We ran HSE06 hybrid DFT on Sn₂Ge₆Se₆TeS (Imm2, orthorhombic) and found that its conventional cell volume is 776.6 Å³ and its number of atoms in the cell is 32.
When SrYMgZr2N5 (R3m) is calculated with r2SCAN meta-GGA, the unit-cell volume (hexagonal axes) is 401.1 Å³ and the number of atoms in the cell is 30.
When InPdSi (I4mm, tetragonal) is calculated with GGA-PBEsol, the unit cell volume is 104.9 Å³, the number of atoms in the cell is 6 and the volume per atom is 17.49 Å³.
We ran HSE06 hybrid DFT on SrCuSn (P63/mmc) and found that its cell volume V is 166.3 Å³ and its number of formula units Z is 2.
When Al₂Co₂S₅ (P1, triclinic) is calculated with r²SCAN+rVV10, the unit cell volume (72 atoms) is 1416 Å³.
When AlGaBaTe₄ (I222, orthorhombic) is calculated with DFT-LDA, the volume of the unit cell (Z = 2) is 461.5 Å³.
When TaScCa₂O₆ (P4/mmm, tetragonal) is calculated with MACE-MPA-0 (machine-learned potential), the unit cell volume is 132.1 Å³ and the number of atoms in the cell is 10.
We ran SevenNet-l3i5 (machine-learned potential) on Li2TaNbO6 (P4/m) and found that its cell volume V is 117.5 Å³ and its number of formula units Z is 1.
We ran HSEsol on Zn₁₅Mg₁₆BaTe₃₂ (I4̄2m, tetragonal) and found that its cell volume V is 3990 Å³ and its number of atoms in the cell is 128.
When ilmenite cadmium metatitanate is calculated with GGA-PBEsol, the volume of the conventional unit cell (hexagonal axes) is 353.3 Å³ and the number of atoms in the cell is 30.
We ran DFT-LDA on wurtzite lithium chloride and found that its conventional cell volume is 76.36 Å³ and its number of formula units Z is 2.
We ran r2SCAN meta-GGA on Au₈Sr₃ (Immm, orthorhombic) and found that its unit cell volume is 533.5 Å³, its number of formula units Z is 2 and its volume per atom is 24.25 Å³.
When Zn₃Zr₂Ge (Pmm2, orthorhombic) is calculated with SevenNet-0 (machine-learned potential), the conventional cell volume is 105.2 Å³, the number of atoms in the cell is 6 and the volume per atom is 17.53 Å³.
When C₂H₈ClNOSi (P1̄, triclinic) is calculated with r²SCAN+D3(BJ) (remark: doubtful), the conventional cell volume (Z = 2) is 295.0 Å³.
We ran PET-OMat-S (machine-learned potential) on AgYSrSSe₂ (Cmcm, orthorhombic) and found that its unit-cell volume (Z = 4) is 595.7 Å³.
When AuRu₂Co (P4/mmm, tetragonal) is calculated with r²SCAN+rVV10 (remark: doubtful), the unit cell volume is 56.93 Å³, the number of formula units Z is 1 and the volume per atom is 14.23 Å³.
When Zr₂PbCaO₆ (P4mm, tetragonal) is calculated with GGA-PBEsol, the cell volume (10 atoms) is 142.3 Å³ and the volume per atom is 14.23 Å³.
We ran rev-vdW-DF2 on HfZrSe₂Te₂ (P2/m, monoclinic) and found that its unit cell volume is 169.7 Å³ and its number of atoms in the cell is 6.
We ran GGA-PBE on Ta2WOs (Fm-3m) and found that its conventional cell volume is 264.8 Å³ and its number of atoms in the cell is 16.
We ran GGA-PBE on RuMoN₂ (Pnnm, orthorhombic) and found that its cell volume (Z = 2) is 79.39 Å³.
When Al₃In₃P₅N (P3m1, trigonal) is calculated with PET-MAD-S 1.6 (machine-learned potential), the volume of the conventional unit cell is 254.3 Å³ and the number of formula units Z is 1.
We ran HSEsol on hafnium(IV) bromide (P2/c, monoclinic) and found that its unit cell volume is 351.2 Å³ and its number of atoms in the cell is 10.
We ran r2SCAN meta-GGA on Mg₂S₂O₄ (Pna2₁, orthorhombic) and found that its volume of the conventional unit cell (Z = 4) is 508.2 Å³.
We ran rev-vdW-DF2 on indium(II) oxide (I4/mmm, tetragonal) and found that its volume of the unit cell is 117.1 Å³ and its number of formula units Z is 4.
We ran GGA-PBEsol on Ag2Cu3CoSn2 (Pm) and found that its conventional cell volume (Z = 1) is 119.8 Å³ and its volume per atom is 14.98 Å³.
When AuNi₅B₄ (C2/m, monoclinic) is calculated with GGA-PBEsol, the unit-cell volume (40 atoms) is 360.8 Å³.
We ran HSE06+D3(BJ) on Mo₃WSSe₇ (P3m1, trigonal) and found that its unit cell volume is 222.8 Å³ and its number of formula units Z is 1.
When RuNb₂ (Fmmm, orthorhombic) is calculated with HSE06 hybrid DFT, the volume of the unit cell is 195.9 Å³ and the number of atoms in the cell is 12.
We ran HSEsol on akimotoite (magnesium metasilicate) (R3̄, rhombohedral) and found that its unit cell volume (hexagonal axes, 30 atoms) is 257.7 Å³ and its volume per atom is 8.590 Å³.
When TaCu₃Te₂Se₂ (Cmm2, orthorhombic) is calculated with r²SCAN+rVV10, the conventional cell volume (Z = 2) is 382.7 Å³.
We ran GGA-PBEsol on Nb₅Se₄ (I4/m, tetragonal) and found that its conventional cell volume is 330.7 Å³, its number of formula units Z is 2 and its volume per atom is 18.37 Å³.
We ran r2SCAN meta-GGA on SnCo (Cmcm, orthorhombic) and found that its unit cell volume (Z = 4) is 133.6 Å³.